CaMgTe2 (R-3m) | r2SCAN+rVV10 | average phonon frequency of the Ca atoms: 161 cm⁻¹ | average phonon frequency of the Mg atoms: 168 cm⁻¹ | average phonon frequency of the Te atoms: 93 cm⁻¹
NaH3Se2O6 (P21/c) | DFT-r2SCAN | electron effective mass at 18° from the normal to the bc plane: 1.6 m_0 | effective mass m_n* for electrons 18° away from the c axis: 2.4 m_0 | electron effective mass along b: 4.8 m_0
Ti2Ni2InBi (I-42d) | DFT-r2SCAN | average Bader volume per Ti atom: 11.7 Å^3 | average Bader volume per Ni atom: 17.3 Å^3 | average Bader volume per In atom: 22.0 Å^3 | average Bader volume per Bi atom: 26.7 Å^3
TiRh4Zn2Sn (P4/mmm) | DFT-r2SCAN | real permittivity ε′ at 633 nm: 13 | imaginary part of the dielectric constant at a wavelength of 633 nm: 24
Sc3Si5 on GaAs (110) | r2SCAN with HSE06 band edges (remark: this method failed a lab check: a barrier's change between two contacts on one III–V crystal; this method failed a lab check: a barrier's change between two nitrides or other such compounds on Si or Ge) | electron Schottky barrier: 0.396 eV | hole Schottky barrier: 0.829 eV
CrP (P-6m2) | DFT-r2SCAN | N(E_F): 0.47 per eV per atom
Sn3PdRu2Sc3 (P-62m) | DFT-r2SCAN | DOS at the Fermi level (SOC included): 0.73 per eV per atom
Cu2RuO5 (Cc) | DFT-r2SCAN | maximum on-site magnetic moment: 0.89 μ_B | net magnetization: 0.00 T